Formula, Space group, System, Functional, Result
GeC, "R3m, no. 160", -, r²SCAN, mean electron mass 0.42 electron masses
ordered Sr0.5Ca0.5O, "P4/mmm, no. 123", -, r²SCAN, vibrational free energy (50 K) 46 meV/atom; vibrational free energy (100 K) 44 meV/atom; vibrational free energy (200 K) 32 meV/atom; vibrational free energy (298 K) 11 meV/atom; vibrational free energy (600 K) -95 meV/atom; vibrational free energy (1000 K) -293 meV/atom
V2IrC, R3m, -, PBEsol, density of states within about 0.2 eV of the Fermi level 0.584 states/eV per atom; mean Fermi velocity 3.074 10⁵ m/s; shear modulus (Hill average) 160.0 GPa; Young's modulus (Hill average) 406.6 GPa; elastic constant C11 514.5 GPa; elastic constant C12 180.8 GPa
Y2PtGa2, "C2/m, no. 12", -, r²SCAN, unscreened plasma energy of free electrons 3.07 eV; least unscreened plasma energy over polarisations 1.92 eV; lowest plasmon 13.56 eV; plasmonic quality −ε1/ε2 at 633 nm 0.28; sunlight absorbed by an opaque piece 45 %; daylight through a 10 nm film 36 %
Pt5TlSi, P4/mmm, -, r²SCAN, reflectance (450 nm) 59 %; reflectance (550 nm) 59 %; reflectance (633 nm) 59 %; reflectance (650 nm) 59 %
Nb2MoSe4Te2, "P-6m2, no. 187", -, r2SCAN+rVV10, volume 24.0 Å³ per atom
Li2GeO3, "Imm2, no. 44", -, r2SCAN+D3(BJ)-ATM, hole mass (harmonic mean over directions) 2.193 m_e
SrAu5Ge2, "Immm, no. 71", -, r²SCAN, width of hyperbolic range 0.00 eV; mean interband ε2 from 800 to 2500 nm 30
YAu2Mg2, I4/mmm, on the lattice of YAu2Al2, r²SCAN, calculated band gap 0.00 eV
Ag3V4O12, "P1, no. 1", -, HSE06, calculated band gap 0.81 eV
RbLiBeTe2, "I-4m2, no. 119", -, r2SCAN+rVV10, "electrons per atom (filled shells, Rb 4p) 6.0; band centre from the valence band top (filled shells, Rb 4p) -11.18 eV; electrons per atom (filled shells, Te 5s) 1.7; band centre from the valence band top (filled shells, Te 5s) -10.25 eV; electrons per atom (filled shells, Te 5p) 4.8; band centre from the valence band top (filled shells, Te 5p) -1.74 eV"
BaTi6O12, "R-3, no. 148", -, r²SCAN, bulk modulus 148 GPa